Computed values

r²SCAN run on Ti3Cu2Au in P4mm, No. 99 finished: unit cell volume (Z = 1) = 91.02 Å³
SevenNet-l3i5 (machine-learned potential) run on AuLi2AsS4 in P-42m finished: unit cell volume (Z = 1) = 175.6 Å³, volume per atom = 21.96 Å³
PBEsol run on L12 TiAl3 in Pm-3m finished: unit cell volume (4 atoms) = 61.61 Å³
LDA run on hexagonal lanthana finished: unit cell volume = 79.06 Å³, number of formula units Z = 1
PBE run on KPt4B4 in I4/m, No. 87 finished: unit cell volume = 252.9 Å³, number of atoms in the cell = 18
r²SCAN run on half-Heusler LuPtBi finished: unit cell volume = 290.3 Å³, number of formula units Z = 4
PET-MAD-S 1.6 (machine-learned potential) run on SrMgZnAgSi2 in Cm, No. 8 finished: unit cell volume (12 atoms) = 246.9 Å³
r²SCAN run on ScRhH3 in Pm-3m, No. 221 finished: unit cell volume = 43.60 Å³, number of atoms in the cell = 5
r2SCAN+rVV10 run on K5Ba2Te3 in R3m, No. 160 finished: unit cell volume (hexagonal axes) = 1698 Å³, number of atoms in the cell = 30
r²SCAN run on Ba3In2As2P2 in C2, No. 5 finished: unit cell volume = 1136 Å³, number of atoms in the cell = 36
PBEsol run on Hf2SiGe in Pmc21, No. 26 finished: unit cell volume = 138.6 Å³, number of formula units Z = 2
PBE run on BaSr2Au2As2 in Immm, No. 71 finished: unit cell volume = 402.6 Å³, number of formula units Z = 2, volume per atom = 28.76 Å³
rVV10 run on YIn3 in P63/mmc finished: unit cell volume (8 atoms) = 205.8 Å³
r²SCAN run on zirconium dioxide in P42/nmc, No. 137 finished: unit cell volume = 67.80 Å³, number of formula units Z = 2
r²SCAN run on InGa2As3 in Cm finished: unit cell volume = 294.4 Å³, number of atoms in the cell = 12
r²SCAN run on Y2Pd3Ag2 in C2/m, No. 12 finished: unit cell volume (14 atoms) = 265.3 Å³, volume per atom = 18.95 Å³
MACE-MPA-0 (machine-learned potential) run on ZrMg2 in Fd-3m, No. 227 finished: unit cell volume (Z = 8) = 536.4 Å³, volume per atom = 22.35 Å³
PBEsol run on Cu2HgPbS2Se2 in Fmm2 finished: unit cell volume = 745.4 Å³, number of formula units Z = 4
r²SCAN run on GaRhO4 in P21/c, No. 14 finished: unit cell volume = 122.9 Å³, number of atoms in the cell = 12, volume per atom = 10.24 Å³
PBE run on Cu2AsCl in P3m1, No. 156 finished: unit cell volume = 77.15 Å³, number of atoms in the cell = 4
PBEsol run on AlB2-type holmium diboride finished: unit cell volume = 34.83 Å³, number of formula units Z = 1, volume per atom = 11.61 Å³
LDA run on Al2AsSb in P-4m2 finished: unit cell volume = 101.0 Å³, number of atoms in the cell = 4
r2SCAN+rVV10 run on CsCl-type strontium telluride in Pm-3m, No. 221 finished: unit cell volume (Z = 1) = 66.56 Å³
PBEsol run on TaWMo2P4 in Fmm2 finished: unit cell volume (32 atoms) = 463.4 Å³
MACE-MPA-0+D3(BJ) (machine-learned potential) run on TeOS in P21/m, No. 11 finished: unit cell volume (6 atoms) = 120.4 Å³, volume per atom = 20.07 Å³
r²SCAN run on ScHfW4 in F-43m, No. 216 finished: unit cell volume (24 atoms) = 437.8 Å³
r2SCAN+rVV10 run on Sc2W3O12 in Pbcn finished: unit cell volume (Z = 4) = 1214 Å³
SCAN+rVV10 run on BaMn2Sn2 in I4/mmm finished: unit cell volume (10 atoms) = 258.6 Å³
HSE06 run on CsInCl2F2 in P4/mmm, No. 123 finished: unit cell volume = 154.4 Å³, number of atoms in the cell = 6
MACE-MPA-0 (machine-learned potential) run on Mn4NbPtC2 in Immm, No. 71 finished: unit cell volume (16 atoms) = 177.2 Å³, volume per atom = 11.07 Å³
PBEsol run on Ag2AlGaO4 in C2/m finished: unit cell volume = 183.0 Å³, number of formula units Z = 2
SevenNet-0+D3(BJ) (machine-learned potential) run on PbCd3Se3S in Cm, No. 8 finished: unit cell volume = 478.8 Å³, number of atoms in the cell = 16